Simulation summary

tetragonal TiAl$_3$(112)/rhombohedral RhF$_3$(01-12) interface; r2SCAN+rVV10 (remark: this method failed a lab check: work of separation); interfacial work of separation: 2.39 J/m^2
rhombohedral BaGeF$_6$(10-10)/tetragonal Zr$_3$GeO$_8$(001) interface; r2SCAN+rVV10; interfacial work of separation: 0.59 J/m^2; minimum distance across the interface d$_{min}$: 2.38 Å; interface dipole: -0.49 eV
hexagonal Hf$_5$Si$_3$(10-10)/hexagonal Ta$_4$AlC$_3$(0001) interface; r2SCAN+rVV10; interfacial work of separation: 4.37 J/m^2; minimum distance across the interface d$_{min}$: 2.63 Å; interfacial contact potential: -0.360 eV
I-42d CuInTe2(103) on I-42d AgAlTe2(103), fit 2; r2SCAN+rVV10; interfacial work of separation: 1.22 J/m^2; closest atomic contact across the interface: 2.60 Å; interface dipole: -0.44 eV
I41md TaP(101) on Fd-3m PrMg2(111), fit 3; r2SCAN+rVV10; interfacial work of separation: 3.27 J/m^2; minimum distance across the interface d$_{min}$: 2.51 Å; interfacial contact potential: 2.37 eV
tetragonal CdSiAs$_2$(101)/tetragonal ZnGeAs$_2$(101) interface, lattice match 2; r2SCAN+rVV10; interfacial work of separation: 1.62 J/m^2; closest atomic contact across the interface: 2.36 Å; interface dipole: -0.23 eV
Cc Ga2Se3(010) on R-3m Ba2NF(10-14); r2SCAN+rVV10; interfacial work of separation: 1.08 J/m^2; minimum distance across the interface d$_{min}$: 1.81 Å; interface dipole: 2.67 eV
orthorhombic AuSn$_4$(010)/orthorhombic PtGe$_2$(101) interface; r2SCAN+rVV10; interfacial work of separation: 1.51 J/m^2; minimum distance across the interface d$_{min}$: 2.68 Å; interfacial contact potential: -0.565 eV
Hf(0001)/LiYF$_4$(112) (scheelite type); r2SCAN+rVV10 (remark: this method failed a lab check: a work of adhesion's change between two substrates); interfacial work of separation: 0.910 J/m^2; interfacial work of adhesion (bounded above by 2γ of the metal): 0.911 J/m^2; Young's contact angle: 125 degrees
cubic NaF(100)/cubic CdO(100) interface; r2SCAN+rVV10; interfacial work of separation: 1.16 J/m^2; minimum distance across the interface d$_{min}$: 2.33 Å; interface dipole: -0.805 eV
hexagonal Li$_3$As(0001)/hexagonal CdS(11-20) interface; r2SCAN+rVV10; interfacial work of separation: 0.714 J/m^2; minimum distance across the interface d$_{min}$: 2.33 Å; interface dipole: -1.49 eV
Sb(0001)/LaScO$_3$(100) (orthorhombic perovskite type); r2SCAN+rVV10 (remark: this method failed a lab check: a work of adhesion's change between two substrates); interfacial work of separation: 0.41 J/m^2; interfacial work of adhesion (bounded above by 2γ of the metal): 0.41 J/m^2
hexagonal LiNbO$_2$(0001)/hexagonal BN(0001) interface; r2SCAN+rVV10; interfacial work of separation: 0.414 J/m^2; minimum distance across the interface d$_{min}$: 2.41 Å; interface dipole: 0.349 eV
cubic HgF$_2$(100)/tetragonal Zn$_3$P$_2$(001) interface; r2SCAN+rVV10; interfacial work of separation: 2.21 J/m^2; minimum distance across the interface d$_{min}$: 1.93 Å
monoclinic ZrSe$_3$(001)/hexagonal ZnO(11-20) interface; r2SCAN+rVV10; interfacial work of separation: 0.42 J/m^2; minimum distance across the interface d$_{min}$: 2.77 Å; interface dipole: -0.79 eV
cubic KF(100)/tetragonal HfO$_2$(100) interface, lattice match 2; r2SCAN+rVV10; interfacial work of separation: 0.807 J/m^2; minimum distance across the interface d$_{min}$: 2.10 Å; interface dipole: -2.26 eV
orthorhombic MgB$_7$(011)/monoclinic Ta$_2$O$_5$(100) interface; r2SCAN+rVV10; interfacial work of separation: 1.61 J/m^2; minimum distance across the interface d$_{min}$: 1.47 Å; interface dipole: 0.31 eV
rhombohedral ScAlCO(11-20)/tetragonal NiF$_2$(100) interface; r2SCAN+rVV10; interfacial work of separation: 2.84 J/m^2; minimum distance across the interface d$_{min}$: 1.76 Å; interface dipole: -2.28 eV
orthorhombic CaZrO$_3$(100)/cubic GaN(110) interface; r2SCAN+rVV10; interfacial work of separation: 1.75 J/m^2; minimum distance across the interface d$_{min}$: 1.92 Å; interface dipole: -1.11 eV
cubic ZrN(100)/tetragonal TiH$_2$(112) interface; r2SCAN+rVV10; interfacial work of separation: 1.86 J/m^2; minimum distance across the interface d$_{min}$: 2.23 Å; interfacial contact potential: -1.19 eV
Co(0001)/YTaO$_4$(−111) (M′-fergusonite type); r2SCAN+rVV10 (remark: this method failed a lab check: a work of adhesion's change between two substrates); interfacial work of separation: 1.20 J/m^2; interfacial work of adhesion (bounded above by 2γ of the metal): 1.20 J/m^2; Young's contact angle: 122 degrees
HfO$_2$(010) (Pbca)/orthorhombic Ba$_2$ZnBi$_2$(010) interface; r2SCAN+rVV10; interfacial work of separation: 1.13 J/m^2; minimum distance across the interface d$_{min}$: 2.55 Å; interface dipole: 1.05 eV
cubic KMgF$_3$(100)/orthorhombic CaSnO$_3$(010) interface; r2SCAN+rVV10; interfacial work of separation: 1.95 J/m^2; minimum distance across the interface d$_{min}$: 1.96 Å; interface dipole: 0.141 eV
monoclinic Nb$_6$C$_5$(021)/tetragonal YSi$_2$(001) interface; r2SCAN+rVV10; interfacial work of separation: 2.60 J/m^2; minimum distance across the interface d$_{min}$: 1.90 Å; interfacial contact potential: -1.01 eV